Q: What does r2SCAN+rVV10 with HSE06 band edges give for P on S's site in La2S3 (Pnma) (site 4c at 0.15 0.25 0.78, in the growth that favours it most) (remark: further charges may be stable)?
A: The energy of defect formation with the Fermi level at the gap centre is 0.73 eV.